According to r2SCAN+rVV10, trigonal Cs3Na2LaCl9 (space group #164) has a theoretical whole band gap of the insulating spin of 5.47 eV. At the r2SCAN+rVV10 with HSE06 band edges level, tetragonal BaCu2O2(101)/hexagonal BN(0001) shows a valence offset (film less substrate) of 3.12 eV and a conduction offset (film less substrate) of 0.188 eV. At the r2SCAN+rVV10 level, monoclinic CdBr2·2H2O (space group #12) shows a field gradient Vzz (Cd) of -2.40 ×10²¹ V/m², a field gradient's asymmetry (Cd) of 0.48, a field gradient Vzz (O) of -16.4 ×10²¹ V/m², a field gradient's asymmetry (O) of 0.60, a quadrupole coupling size (O) of 10.2 MHz and a highest NQR line (O) of 2.87 MHz. At the r2SCAN+rVV10 level, orthorhombic BaCuInSe3 (space group #63) (at 300 K) shows a median free path (heat carriers) of 7.7 nm, a median speed (heat carriers) of 1.7 km/s and a median lifetime (heat carriers) of 4.8 ps.